compound & symmetry & system & theory & ε$_{static}$ as supplied to AMSET & effective energy of the polar optical phonons [meV] \\
\hline
ZnBe4S5 & I-4 & temperature: 900, bands: hse06, carriers: holes, doping: 19 & phonons at Γ and the response to a field (r²SCAN) & 7.5 & 65 \\
BeNH & P4/nmm & temperature: 300, carriers: electrons, doping: 19 & phonons at Γ and the response to a field (r²SCAN+rVV10) & 5.3 & 126 \\
γ-P$_3$N$_5$ & - & - & phonons at Γ and the response to a field (r²SCAN) & 9.6 & 106 \\
Cu2PdWSe4 & P-42m & temperature: 300, bands: hse06, carriers: electrons, doping: 19 & phonons at Γ and the response to a field (r²SCAN) & 8.9 & 25 \\